r2SCAN+U run on Cs2LiFeF6 in P4/mmm, No. 123 finished: magnetic moment per formula unit = 0.00 μB
r2SCAN meta-GGA run on Ti4Mn3Co in P4/mmm, No. 123 finished: magnetic moment per formula unit = 1.62 μB
r2SCAN meta-GGA run on Na2RuO3 in C2/m, No. 12 finished: magnetic moment per formula unit = 0.00 μB
DFT (PBEsol) run on Mn4Co8Pb3Si in R-3m, No. 166 (remark: another spin order may be lower) finished: magnetic moment per formula unit = 20.09 μB
r2SCAN meta-GGA run on Cs3Ba6Ge2Cl7 in P-31m finished: magnetic moment per formula unit = 0.00 μB
r2SCAN meta-GGA run on MoFe6Al5 in Cmmm, No. 65 finished: magnetic moment per formula unit = 0.00 μB
LDA+U run on CsCrP2S7 in C2, No. 5 (remark: other calculations of this phase find no net moment) finished: magnetic moment per formula unit = 3.00 μB
DFT (PBEsol) run on Ca5Mn5O13 in P4/m, No. 83 (remark: not the ground state) finished: magnetic moment per formula unit = 18.97 μB
r2SCAN meta-GGA run on Co4AgGa5 in P4/mmm, No. 123 finished: magnetic moment per formula unit = 0.00 μB
HSE06+D3 run on CaTaO2N in P212121 finished: magnetic moment per formula unit = 0.00 μB
r2SCAN meta-GGA run on NbMoGaC in P-3m1, No. 164 finished: magnetic moment per formula unit = 0.00 μB
r2SCAN meta-GGA run on Sc2MoFe3 in P63/mmc, No. 194 finished: magnetic moment per formula unit = 0.00 μB